Simulation summary

When a (112)-oriented surface of Ta₄ScGe₃ in I4/mcm is calculated with r²SCAN, the surface energy is 1.87 J/m².

We ran DFT-LDA on a (112̄0)-oriented surface of BiCoRbCl₆ in P312 (slab thickness = 13.4 Å) (remark: doubtful: it includes the strain energy of another functional's geometry) and found that its surface energy is 0.28 J/m².

We ran r²SCAN on the (101) surface of Sr2CaSi2N2 in P21/m and found that its surface energy is 0.93 J/m².

When the (100) surface of TaSiP in P4/nmm (8.5 Å film) is calculated with r²SCAN+SOC, the surface energy is 2.13 J/m².

We ran SevenNet-0 (machine-learned potential) on a (100)-oriented surface of In₂SrI₄ in C2/m (slab thickness = 12.2 Å) and found that its surface energy is 0.03 J/m².

We ran r²SCAN+rVV10 on the (001) surface of BaAg2SiTe4 in I-42m and found that its surface energy is 0.38 J/m².

We ran r²SCAN on the (112) surface of LuIrPtSi2 in P4/nmm and found that its surface energy is 1.59 J/m².

When a (001)-oriented surface of Ga₂Sc₂Y₂O in I4/mmm is calculated with r²SCAN, the surface energy is 0.87 J/m².

When a (010)-oriented surface of PdIrLa₂ in P2₁/m (slab thickness = 8.7 Å) is calculated with r²SCAN (remark: doubtful: it includes the strain energy of another functional's geometry), the surface energy is 1.11 J/m².

We ran r²SCAN+rVV10 on a (110)-oriented surface of Sn₂CdHgCs₄ in C2/m and found that its surface energy is 0.30 J/m².

We ran r²SCAN on a (001)-oriented surface of Ir₁₁Rh₁₂Tb₈Ba₄ in P2/m and found that its surface energy is 0.49 J/m².

When a (110)-oriented surface of MoTa₃ in Immm is calculated with r²SCAN, the surface energy is 3.04 J/m².

When a (110)-oriented surface of In₂Ba₃O₆ in I4/mmm is calculated with r²SCAN, the surface energy is 0.93 J/m².

When a (110)-oriented surface of Ti₈C₃N₂ in C2/m (slab thickness = 5.1 Å) is calculated with HSE (remark: doubtful: it includes the strain energy of another functional's geometry), the surface energy is 2.55 J/m².

We ran HSE on a (010)-oriented surface of Mo₃TaTi in Fmm2 (slab thickness = 9.1 Å) (remark: doubtful: it includes the strain energy of another functional's geometry) and found that its surface energy is 2.71 J/m².

When a (100)-oriented surface of Ni₄Sr₈O₁₅ in C2/m is calculated with r²SCAN, the surface energy is 0.63 J/m².

We ran r²SCAN on the (001) surface of Zr6Co2N in P21/c (no spin) and found that its surface energy is 2.02 J/m².

We ran r²SCAN on a (131)-oriented surface of Sr₅BaO₆ in C2/m and found that its surface energy is 0.56 J/m².

When a (110)-oriented surface of Cu₂Au₃ in I4/mmm (slab thickness = 8.0 Å) is calculated with HSE (remark: doubtful: it includes the strain energy of another functional's geometry), the surface energy is 1.11 J/m². Experimentally, Cu0.4Au0.6 (alloy) has a mean surface energy of 0.91 J/m² (1123 K).

We ran r²SCAN+rVV10 on a (110)-oriented surface of SnCd₁₄Te₁₆ in I4̄2m and found that its surface energy is 0.38 J/m².

We ran r²SCAN on the (111) surface of Sc3Ti5Ni8 in Pm-3m (no spin) and found that its surface energy is 1.82 J/m².

When a (101̄1)-oriented surface of Cr₅Si in P3̄m1 is calculated with r²SCAN, the surface energy is 2.10 J/m².

When a (100)-oriented surface of HgCu₂SiSe₂S₂ in C2 (terminated by half a layer of Cu over Se) is calculated with r²SCAN, the surface energy is 0.31 J/m².

We ran r²SCAN+rVV10 on a (112)-oriented surface of ZnCuAgGeTe₄ in I4̄ and found that its surface energy is 0.48 J/m².